Cs3Sr2CaBr9 (space group P-3m1)
functional: r²SCAN+rVV10
magnitude of the Ca quadrupole coupling constant: 0.069 MHz
highest Ca NQR frequency: 0.015 MHz

Sc6WO12 (space group R-3)
functional: hybrid DFT (HSE06)
computed lowest direct bandgap: 4.93 eV
computed energy gap including spin-orbit interaction: 4.72 eV
crystallographic density D_x: 5.00 g cm⁻³
formation energy with respect to competing phases: 5 meV per atom

Bi1 O4 Pu1 (space group I4_1/amd)
functional: r²SCAN+U
Fermi-level DOS projected onto Bi 6s orbitals (per eV per Bi atom): 0.19
Fermi-level DOS projected onto Bi 6p orbitals (per eV per Bi atom): 0.013
Fermi-level DOS projected onto Pu 6d orbitals (per eV per Pu atom): 0.032
Fermi-level DOS projected onto Pu 5f orbitals (per eV per Pu atom): 0.48
Fermi-level DOS projected onto O 2p orbitals (per eV per O atom): 0.20

cesium tetrathiotungstate (Cs2WS4) (space group Pnma)
functional: r²SCAN and r²SCAN+rVV10
static dielectric constant: 6.3

Cd1 Hg2 S3 (space group Cc)
functional: r²SCAN+rVV10 and r²SCAN
maximum longitudinal piezoelectric modulus e: 0.70 C/m2
maximum d_33 over all directions: 16.4 pC/N
largest shear piezoelectric modulus d: 28.4 pC/N
hydrostatic charge coefficient d_h (absolute value): 0.1 pC/N
piezoelectric voltage constant g_33 maximized over crystal orientation: 95.4 mV m/N
(k_t²)_max: 3.4 %

Bi2 Pt3 Te4 (space group P-3m1)
functional: r²SCAN+D4
exfoliation energy per unit area: 40.2 meV/Å^2
exfoliation energy E_exf (dispersion term omitted): 20.4 meV/Å^2

Ba1 Ni2 Si2 (space group Cmcm)
functional: DFT (r2SCAN)
crystallographic density D_x: 5.23 g cm⁻³
formation energy with respect to competing phases: -36 meV per atom
E_coh per atom: 4.73 eV per atom
density of states at the Fermi level: 0.31 per eV per atom

SrRuTaO6 (space group P312)
functional: DFT (r2SCAN)
principal component of the electric field gradient at the oxygen site: 5.78 ×10²¹ V/m²
O-site field-gradient asymmetry parameter: 0.23
magnitude of the O quadrupole coupling constant: 3.58 MHz
highest O NQR frequency: 1.06 MHz

Mo1 N8 Ti7 (space group Fm-3m)
functional: DFT (r2SCAN)
Im ε_inter at ħω = 0.5 eV: 180
Im ε_inter at ħω = 0.75 eV: 68
Im ε_inter at ħω = 1 eV: 26
Im ε_inter at ħω = 1.25 eV: 17
Im ε_inter at ħω = 1.5 eV: 10
Im ε_inter at ħω = 2 eV: 4.4

orthorhombic CuTa2O6 (space group Pmmm), at 300 K
functional: DFT (r2SCAN)
force from third-order IFCs as % of that from second-order IFCs at classical thermal displacements: 15
percentage share of four-phonon interactions in the scattering of heat-conducting phonons: 8
wave-like tunneling share of κ_L in percent: 6

Cu2 K2 S1 Te1 (space group Amm2)
functional: DFT (r2SCAN)
remark: doubtful
hole effective mass (harmonic mean over directions): 0.547 m0

K2 Mn1 S2 (space group Ibam)
functional: r²SCAN+rVV10
average Bader volume per K atom: 22.0 Å3
average Bader volume per Mn atom: 12.8 Å3
average Bader volume per S atom: 36.9 Å3

Fe1 P1 Sb1 (space group Pmn2_1)
functional: DFT (r2SCAN)
formation energy per atom: -0.06 eV per atom

CsVO2(SeO3) (space group P21)
functional: DFT (r2SCAN)
average Bader volume per Cs atom: 37.0 Å3
average Bader volume per V atom: 7.4 Å3
average Bader volume per Se atom: 15.7 Å3
average Bader volume per O atom: 17.1 Å3

Ca1 Pt2 Sn2 (space group P4/nmm)
functional: DFT (r2SCAN)
L*: 83
CIELAB a* (+ red, − green): -3
CIELAB b* (+ yellow, − blue): 15
chroma C*: 15

Al1 B4 V3 (space group Pmmm)
functional: r²SCAN with spin–orbit coupling
spin magnetization μ₀M: 0.19 T

Cl6 Li2 Na1 Ti1 (space group P1)
functional: r²SCAN+U
effective density of states for holes at T = 300 K: 2.5e+20 cm⁻³
separation of the two highest valence bands in the VBM spin channel: 1.62 eV
absolute energy difference between the majority- and minority-spin VBMs: 1.71 eV

Co7CuN2 (space group P4/mmm)
functional: SevenNet-l3i5 (machine-learned potential)
remark: without LO-TO splitting
top zone-centre optical mode: 713 cm⁻¹

Cd1 Hg3 Mg1 S5 (space group R3m), biaxially strained by -4.5% in the (10-10) plane
functional: M06-2X
computed electronic band gap: 3.42 eV

(11-20) As1 Ga5 K1 P5 Sn1 surface (space group P3m1)
functional: DFT (r2SCAN)
surface formation energy: 0.82 J m⁻²

ErH2 deposited on c-BN (110)
functional: DFT (r2SCAN)
interface energy E_int: 2.83 J m⁻²

lutetium niobate (LuNbO4) (space group P4/nbm)
functional: hybrid DFT (HSE06)
computed electronic band gap: 5.27 eV

Ta2C deposited on β-Ga2O3 (100)
functional: r²SCAN with HSE06 band edges
remark: this method failed its lab check
φ_Bn: 0.39 eV
φ_Bp: 3.80 eV

La2NiAgGe4 (space group Amm2)
functional: SevenNet-0 (machine-learned potential)
bulk modulus B_0: 88 GPa

SrAg2F8 (space group I-4)
functional: DFT (r2SCAN)
elastic shear modulus: 9.7 GPa
Young's modulus: 26.6 GPa
Poisson's ratio σ: 0.37
crystallographic density D_x: 4.80 g cm⁻³
modulus of hydrostatic compression: 32.7 GPa
A_U: 0.78

double perovskite strontium aluminum tantalate (space group Fm-3m)
functional: DFT (r2SCAN)
crystallographic density D_x: 6.74 g cm⁻³
formation energy with respect to competing phases: -55 meV per atom
E_coh per atom: 6.59 eV per atom

ordered Sn1.5Si1.5Pb (space group Amm2), at a pressure of 2 GPa
functional: DFT (r2SCAN)
density of states N(E) averaged over approximately E_F ± 0.2 eV: 0.092 states/eV per atom

TiNb5 (space group C2/m)
functional: DFT (r2SCAN)
absorption cross section per unit volume of a small sphere in water from 400 to 700 nm: 14 μm²/μm³
absorption cross section per unit volume of a small sphere in water from 700 to 1350 nm: 3.5 μm²/μm³

ordered ZnTe0.75S0.25 (space group Pmn2_1)
functional: r²SCANh
ion-clamped dielectric constant: 6.81
frequency of the softest optical mode at the Brillouin-zone center: 46 cm⁻¹
maximum zone-center phonon frequency with LO-TO splitting: 311 cm⁻¹

TiRuIr2 (space group P4/mmm)
functional: DFT (r2SCAN)
avg. Bader charge (Ti): 1.59 e
avg. Bader charge (Ru): -0.13 e
avg. Bader charge (Ir): -0.73 e

Fe1 Na3 S3 (space group P2_1/c), at a temperature of 300 K
functional: DFT (r2SCAN)
κ_L along a in a single 100 nm grain: 0.78 W m-1 K-1
b-axis κ_ph within one 100 nm crystallite: 0.80 W m-1 K-1
grain-interior phonon thermal conductivity parallel to c at 100 nm grain size: 0.76 W m-1 K-1

Cr2 Li5 Mn3 O10 (space group P-1)
functional: r²SCAN+U
separation of the two highest valence bands in the VBM spin channel: 0.00 eV